Cd₃Pb₂STe₄ (No. 160); PBEsol; volume of the unit cell (hexagonal axes, 30 atoms) 1096 Å³